First-principles data

DFT (r2SCAN) gives a neutral scandium vacancy defect (Vac_Sc) in Al5 Sc1 Ti2 (I4/mmm) (Sc-rich) a unrelaxed formation energy of 3.12 eV.

DFT (r2SCAN) predicts that a neutral germanium vacancy defect (Vac_Ge) in Ge1 Ni7 (Fm-3m) (Ge-rich) has a unrelaxed formation energy of 2.68 eV and a change of net moment of 1.3 μB.